Simulation summary

| Compound | Symmetry | Functional | Remark | Net magnetic moment [μB per formula unit] |
|---|---|---|---|---|
| Bi6IrO12 | R-3, rhombohedral | r²SCAN | the magnetic order is undecided | 0.00 |
| TiNb2Pb | P42/mmc, tetragonal | LDA (VWN) | - | 0.00 |
| Ba2Sc8Ir5Cu3 | P4/nmm, tetragonal | r²SCAN | - | 0.00 |
| Nb6Mn6GeSi5 | P-62m | r²SCAN | - | 5.11 |
| CoCrO3 | R32, rhombohedral | PBE | - | 0.00 |
| Co2AgAl3 | P4/mmm | r²SCAN | - | 0.00 |
| Ca3Ni4Ge4 | Immm, orthorhombic | r²SCAN | - | 0.00 |
| TiCuAl | Cmcm | r²SCAN | - | 0.29 |
| CdI2-type ferrous iodide | - | r2SCAN+rVV10 | other calculations of this phase find no net moment | 4.00 |
| Fe2Hf5O13 | P2/m | PBE | - | 0.00 |
| CaCuSF | P4/nmm, tetragonal | r²SCAN | - | 0.00 |
| CoAlO3 | R3c | r2SCAN0 | - | 0.00 |